First-principles data

When Zn2CdO3 (Cc) is calculated with B3LYP, the unit cell volume is 326.6 Å³ and the number of formula units Z is 4.